Calculated properties

r2SCAN+rVV10 gives Tl₂PdSiS₄ (space group I4/mcm) a net moment of 0.00 μB/formula unit.

PBE0 predicts that CdMnSSe (space group Pmm2) (remark: another spin order may be lower) has a total spin moment per formula unit of 5.0 μB.

r2SCAN meta-GGA gives Ba₂RuO₃(BO₃) (space group P4̄2₁m) a total spin moment of 0.00 μB per formula unit.

r2SCAN meta-GGA predicts that the Ti-Tc-Fe compound Ti₂TcFe (space group P4/mmm) has a total spin moment of 0.67 μB/formula unit.